| formula | space group | theory | adsorption energy of CO by a learned potential, on a structure that it relaxed and DFT didn't [eV] |
|---|---|---|---|
| (001) Zr₂TiRh₃ surface | Immm, orthorhombic | learned potential, on a structure that it relaxed and DFT didn't | -1.09 |